r2SCAN gives recoil-free γ-ray resonance absorption by osmium-189 in F6NiOs (#148) a δ(Os) relative to the ¹⁸⁹Ir source of 1.66 mm/s.